Calculated properties

Crystal; Symmetry; Method; Splitting of the top two valence bands [eV]
Ca₃HgBr₈; R3̄m, No. 166; r2SCAN+rVV10; 0.00
Bi₄O₄Se₃; Amm2, No. 38; r2SCAN; 0.78
HgGa₂Se₂; R3̄m, No. 166; r2SCAN+rVV10; 1.14
MgS; P6₃mc, No. 186; r2SCAN; 0.00
Nd₇S₆Cl₉; P2/c, No. 13; r2SCAN+rVV10; 0.12
CdAsO₂F; P2₁/m, No. 11; r2SCAN; 1.23
TlSmMo₂O₈; Pbcn, No. 60; r2SCAN; 0.00
KIn₄Br₅; I4/m, No. 87; r2SCAN+rVV10; 0.34
monoclinic RbH₂PO₄; P2₁/m, No. 11; r2SCAN; 0.19
Fr₂ScF₅; P4/mmm, No. 123; r2SCAN; 0.10
CsH₃As₄O₁₂; P1, No. 1; r2SCAN; 0.07
Tl3PaF8; Pm-3m; r2SCAN; 0.00
NaAlSiS₄; Cmcm, No. 63; r2SCAN; 0.22
C₁₃H₉N₂O₃ReS; P1̄, No. 2; r2SCAN+rVV10; 0.00
Li2GaBS4; I-4; r2SCAN; 0.26
Cs₃Pb₂Br₃Cl₄; Immm, No. 71; r2SCAN+rVV10; 0.31